Calculated properties

1. tetragonal BaPd4Si4 (No. 87): DFT (r2SCAN) mean Bader effective charge QB of Ba 1.35 e, mean Bader effective charge QB of Pd -0.89 e, mean Bader effective charge QB of Si 0.55 e
2. monoclinic CuFe2O14P4 (No. 14): r2SCAN+U mean Bader effective charge QB of Cu 1.27 e, mean Bader effective charge QB of Fe 2.09 e, mean Bader effective charge QB of P 3.90 e, mean Bader effective charge QB of O -1.50 e
3. hexagonal BrI3Pb2 (No. 186): r2SCAN+rVV10 mean Bader effective charge QB of Pb 1.05 e, mean Bader effective charge QB of I -0.49 e, mean Bader effective charge QB of Br -0.61 e
4. rhombohedral Al9Mg2Y (No. 166): DFT (r2SCAN) mean Bader effective charge QB of Y 1.51 e, mean Bader effective charge QB of Mg 1.53 e, mean Bader effective charge QB of Al -0.51 e
5. orthorhombic Ge2SSc3 (No. 71): DFT (r2SCAN) mean Bader effective charge QB of Sc 1.60 e, mean Bader effective charge QB of Ge -1.65 e, mean Bader effective charge QB of S -1.49 e
6. monoclinic BaN (No. 12): r2SCAN+rVV10 mean Bader effective charge QB of Ba 1.24 e, mean Bader effective charge QB of N -1.24 e
7. tetragonal AsNiTh (No. 109): DFT (r2SCAN) mean Bader effective charge QB of Th 1.76 e, mean Bader effective charge QB of Ni -0.60 e, mean Bader effective charge QB of As -1.16 e
8. cubic Ga2La5Rh3 (No. 199): DFT (r2SCAN) mean Bader effective charge QB of La 1.16 e, mean Bader effective charge QB of Rh -1.58 e, mean Bader effective charge QB of Ga -0.52 e
9. tetragonal Sb2SrZn (No. 129): r2SCAN+rVV10 mean Bader effective charge QB of Sr 1.39 e, mean Bader effective charge QB of Zn 0.29 e, mean Bader effective charge QB of Sb -0.84 e
10. orthorhombic Fe2Pt6V (No. 69): DFT (r2SCAN) mean Bader effective charge QB of V 1.33 e, mean Bader effective charge QB of Fe 0.82 e, mean Bader effective charge QB of Pt -0.50 e
11. Hf2Zr3P2Te4 (R-3m): r2SCAN+rVV10 mean Bader effective charge QB of Hf 1.74 e, mean Bader effective charge QB of Zr 1.51 e, mean Bader effective charge QB of P -1.92 e, mean Bader effective charge QB of Te -1.04 e
12. monoclinic Br6CdRb2Tl (No. 14): r2SCAN+rVV10 mean Bader effective charge QB of Rb 0.86 e, mean Bader effective charge QB of Tl 0.89 e, mean Bader effective charge QB of Cd 1.06 e, mean Bader effective charge QB of Br -0.61 e
13. LaHo2TaO7 (Cmcm): DFT (r2SCAN) mean Bader effective charge QB of La 2.16 e, mean Bader effective charge QB of Ho 2.21 e, mean Bader effective charge QB of Ta 3.04 e, mean Bader effective charge QB of O -1.37 e
14. orthorhombic AgAu2In (No. 59): DFT (r2SCAN) mean Bader effective charge QB of Au -0.48 e, mean Bader effective charge QB of Ag 0.13 e, mean Bader effective charge QB of In 0.82 e
15. monoclinic BeCl3Rb (No. 12): r2SCAN+rVV10 mean Bader effective charge QB of Rb 0.88 e, mean Bader effective charge QB of Be 1.72 e, mean Bader effective charge QB of Cl -0.87 e
16. Gd2B3C2 (Cmmm): DFT (r2SCAN) mean Bader effective charge QB of Gd 1.61 e, mean Bader effective charge QB of B 0.68 e, mean Bader effective charge QB of C -2.63 e
17. orthorhombic AuLa3N (No. 62): r2SCAN+rVV10 mean Bader effective charge QB of La 1.35 e, mean Bader effective charge QB of Au -2.21 e, mean Bader effective charge QB of N -1.83 e
18. orthorhombic As2Cs2InRb (No. 72): r2SCAN+rVV10 mean Bader effective charge QB of Cs 0.70 e, mean Bader effective charge QB of Rb 0.70 e, mean Bader effective charge QB of In 0.64 e, mean Bader effective charge QB of As -1.37 e
19. monoclinic C18H15BrO3 (No. 4): r2SCAN+rVV10 mean Bader effective charge QB of C 0.15 e, mean Bader effective charge QB of H 0.06 e, mean Bader effective charge QB of O -1.18 e, mean Bader effective charge QB of Br -0.07 e
20. orthorhombic F5OPbV (No. 57): DFT (r2SCAN) mean Bader effective charge QB of Pb 1.70 e, mean Bader effective charge QB of V 2.46 e, mean Bader effective charge QB of O -0.66 e, mean Bader effective charge QB of F -0.70 e
21. tetragonal NdZn11 (No. 141): DFT (r2SCAN) mean Bader effective charge QB of Nd 1.46 e, mean Bader effective charge QB of Zn -0.13 e
22. tetragonal As2CrCuSr (No. 119): DFT (r2SCAN) mean Bader effective charge QB of Sr 1.46 e, mean Bader effective charge QB of Cr 0.86 e, mean Bader effective charge QB of Cu 0.08 e, mean Bader effective charge QB of As -1.20 e
23. tetragonal CaO4W (No. 141): DFT (r2SCAN) mean Bader effective charge QB of Ca 1.67 e, mean Bader effective charge QB of W 2.92 e, mean Bader effective charge QB of O -1.15 e
24. spinel Al2CdS4: DFT (r2SCAN) mean Bader effective charge QB of Cd 0.94 e, mean Bader effective charge QB of Al 2.36 e, mean Bader effective charge QB of S -1.42 e
25. monoclinic Br8Fe2Fr3 (No. 8): r2SCAN+U+rVV10 mean Bader effective charge QB of Fr 0.87 e, mean Bader effective charge QB of Fe 1.31 e, mean Bader effective charge QB of Br -0.65 e
26. rhombohedral MgSSc2 (No. 160): DFT (r2SCAN) mean Bader effective charge QB of Sc 1.19 e, mean Bader effective charge QB of Mg -0.57 e, mean Bader effective charge QB of S -1.81 e
27. YbIn2 (P63/mmc): DFT (r2SCAN) mean Bader effective charge QB of Yb 1.27 e, mean Bader effective charge QB of In -0.64 e
28. SrSn2GeBr8 (P2/m): r2SCAN+rVV10 mean Bader effective charge QB of Sr 1.59 e, mean Bader effective charge QB of Sn 1.22 e, mean Bader effective charge QB of Ge 1.03 e, mean Bader effective charge QB of Br -0.63 e
29. trigonal FrO3RbSe (No. 164): DFT (r2SCAN) mean Bader effective charge QB of Fr 0.87 e, mean Bader effective charge QB of Rb 0.88 e, mean Bader effective charge QB of Se 1.92 e, mean Bader effective charge QB of O -1.22 e
30. tetragonal La5Se8Tl (No. 82): r2SCAN+rVV10 mean Bader effective charge QB of Tl 0.50 e, mean Bader effective charge QB of La 1.83 e, mean Bader effective charge QB of Se -1.21 e
31. rhombohedral AlB3Ba3O9 (No. 148): DFT (r2SCAN) mean Bader effective charge QB of Ba 1.61 e, mean Bader effective charge QB of Al 2.60 e, mean Bader effective charge QB of B 2.40 e, mean Bader effective charge QB of O -1.63 e
32. orthorhombic Ag2Ca3Ge2 (No. 57): DFT (r2SCAN) mean Bader effective charge QB of Ca 1.36 e, mean Bader effective charge QB of Ag -0.62 e, mean Bader effective charge QB of Ge -1.42 e